{"formula": "tetragonal InRh4La2Sb3", "sg": "P-4m2", "xc": "r²SCAN", "shear modulus of elasticity [GPa]": 36.3, "modulus of elasticity in tension [GPa]": 99.1, "lateral contraction ratio ν": 0.36, "mass density [g/cm3]": 8.95, "incompressibility K [GPa]": 120, "universal anisotropic index": 0.30}
{"formula": "tetragonal Sn2MoNb5", "sg": "P-4m2", "xc": "LDA", "DOS within ~0.4 eV of E_F [states/eV per atom]": 0.994}
{"formula": "hexagonal OsScGe", "sg": "P-62m", "xc": "r²SCAN", "density of states at the Fermi level with spin-orbit coupling [per eV per atom]": 0.19}
{"formula": "tetragonal In3ScLa2", "sg": "P4/mmm", "xc": "r²SCAN", "real relative permittivity (n² − k²) at 633 nm": -4.0, "imaginary permittivity ε″ at 633 nm": 20}